First-principles data

CoInGa2 (#63); r2SCAN meta-GGA; energy above hull (E_hull): 97 meV/atom; E_coh: 3.26 eV atom⁻¹; electronic density of states at the Fermi level N(EF): 0.37 per eV per atom; γ_bare: 3.44 mJ/(mol K²); crystallographic density Dx: 8.14 g cm⁻³